Simulation summary

Task: estimate the r2SCAN shifted to the HSE06 gap result for EuSbO2Br (space group Cmcm).
Answer: RI (long-wavelength limit) 2.10, high-frequency relative permittivity 4.42, real refractive index (589 nm) 2.24, Δn(λ → ∞) 0.070, optical anisotropy Δn (589 nm) 0.082 and direct absorption onset at α = 1 μm⁻¹ 2.40 eV

Q: What does r2SCAN+U shifted to the HSE06 gap give for Li2Mn2OF6 (space group P-1)?
A: The RI (long-wavelength limit) is 1.63, the high-frequency relative permittivity is 2.66, the real refractive index (589 nm) is 1.66, the Δn(λ → ∞) is 0.135, the optical anisotropy Δn (589 nm) is 0.153 and the constringence is 27.

Task: estimate the r2SCAN+U+rVV10 shifted to the HSE06 gap result for CsMnRhCl6 (space group P312).
Answer: RI (long-wavelength limit) 1.81, high-frequency relative permittivity 3.27, real refractive index (589 nm) 1.86, Δn(λ → ∞) 0.025, optical anisotropy Δn (589 nm) 0.036 and constringence 19

Q: What does r2SCAN+rVV10 shifted to the HSE06 gap give for K3Fe2Se4 (space group Pnma)?
A: The RI (long-wavelength limit) is 2.20, the high-frequency relative permittivity is 4.85, the real refractive index (589 nm) is 2.42, the Δn(λ → ∞) is 0.242, the optical anisotropy Δn (589 nm) is 0.400 and the direct absorption onset at α = 1 μm⁻¹ is 2.53 eV.

Task: estimate the r2SCAN+rVV10 shifted to the HSE06 gap result for C6H10Cl6O2 (space group P21/c).
Answer: RI (long-wavelength limit) 1.63, high-frequency relative permittivity 2.66, real refractive index (589 nm) 1.65, Δn(λ → ∞) 0.097, optical anisotropy Δn (589 nm) 0.102 and constringence 59

Task: estimate the r2SCAN+U shifted to the HSE06 gap result for TlAc2CoO6 (space group P4mm).
Answer: RI (long-wavelength limit) 2.19, high-frequency relative permittivity 4.81, real refractive index (589 nm) 2.32, Δn(λ → ∞) 0.017, optical anisotropy Δn (589 nm) 0.012 and direct absorption onset at α = 1 μm⁻¹ 2.72 eV